Task: estimate the DFT (r2SCAN) result for Pt6ZnGa8 (R-3).
Answer: number of electrons in occupied 4p states per Ga atom 2.1 and DOS-weighted average of E − E_F over occupied Ga 4p states -4.34 eV

Q: What does DFT-PBEsol give for Ta₂NbIr₃Ga₃ (Amm2)?
A: The cell volume per atom is 15 Å^3/atom.

Q: What does r2SCAN with HSE06 band edges give for a vacancy on the O sublattice (V_O) in yttrium molybdate (P-42₁m) (8f position, fractional coordinates 0.04, 0.81, 0.1, synthesis conditions most favouring the defect) (remark: further charges may be stable)?
A: The defect formation energy at mid-gap is 0.57 eV.

Q: What does SCAN give for W4RuRhAg2 (P4/mmm) (1 + 1 superlattice) (remark: doubtful: it includes the strain energy of another functional's geometry)?
A: The ΔH_f is 0.5 eV atom⁻¹.

Task: estimate the DFT (r2SCAN) result for MgSc₂HfS₆ (R3).
Answer: energy above the convex hull 51 meV per atom, atomisation energy per atom 5.32 eV atom⁻¹, mass per unit volume 3.83 g/cc and DFT+SOC formation energy -1.933 eV atom⁻¹

Q: What does DFT (r2SCAN) give for LiGeTaO₅ (P2₁/c)?
A: The ΔH_f is -2.5 eV atom⁻¹.

Q: What does DFT (r2SCAN) give for an AuGa(110) slab (Pnma)?
A: The work function φ is 4.5 eV.

Task: estimate the r2SCAN+U result for distorted infinite-layer CaFeO₂ (T = 300 K).
Answer: grain-interior phonon thermal conductivity parallel to a at 100 nm grain size 6.8 W/m·K, phonon thermal conductivity in the b direction inside one 100 nm grain 6.8 W/m·K and intragrain lattice thermal conductivity along c for a grain size of 100 nm 4.5 W/m·K

Task: estimate the DFT (r2SCAN) result for Ni₁₂Pt₃Al (P4/mmm).
Answer: Ni-3d N(E_F) per eV per Ni atom 1.25, Pt-5d N(E_F) per eV per Pt atom 0.54 and Al-3p N(E_F) per eV per Al atom 0.24

Q: What does hybrid DFT (HSE06) give for As₂O₂Se (I4/mmm)?
A: The lowest ω_opt(Γ) (< 0 if imaginary) is -253.6 cm^-1.

Q: What does DFT (r2SCAN) give for RbOsF₈ (P4/nmm)?
A: The absolute local spin moment on Os including SOC is 0.46 Bohr magnetons.

Task: estimate the PBEsol+DMFT at 600 K with a fixed double counting result for Mn10Ge3Si3 (P-62m).
Answer: magnetic-ion contribution to the states at the poorer edge of the DMFT gap (0 if there is no gap or a wide band sets it) 0.00 % and site-averaged persistent magnetic moment μ_Mn in DMFT 2.40 Bohr magnetons

Q: What does DFT (r2SCAN) give for Zr₃CuZn₃ (Imm2)?
A: The cell volume per atom is 18 Å^3/atom.

Q: What does DFT-PBEsol give for the (001) surface of Hf2Zn3 (Cmcm) (4.2 Å film)?
A: The computed energy gap is 0.0 eV.

Task: estimate the DFT (r2SCAN) result for TiWCr (I4mm).
Answer: ε_1 at 633 nm 2.9 and imaginary part of the relative permittivity at 633 nm 32

Q: What does DFT (r2SCAN) give for L12 ScAl3 (Pm-3m)?
A: The TCR at room temperature is 0.41 % per K, the resistivity ρ at T = 77 K is 0.45 uOhm cm, the lowest 8 nm nanowire resistivity among the three axes at room temperature is 26 uOhm cm, the current-weighted electron mean free path at room temperature is 23 nm, the Drude scattering time τ at room temperature is 22 fs and the electronic thermal conductivity LσT at room temperature (Wiedemann–Franz) is 120 W/m·K.